Computed values

formula; symmetry; theory; result
Pd3In2As; Cmc21, orthorhombic; SevenNet-l3i5 (machine-learned potential); "conventional cell volume 462.1 Å³; number of formula units Z 4"
Ba2LaBiO6; Fm-3m; PBEsol; "unit cell volume 680.8 Å³; number of formula units Z 4"
cubic cobalt(II,III) oxide; -; PET-MAD-S 1.6 (machine-learned potential); unit cell volume (Z = 8) 504.5 Å³
Sr3Bi2 (tristrontium dibismuthide); R-3c, rhombohedral; r²SCAN; cell volume (hexagonal axes, Z = 6) 1391 Å³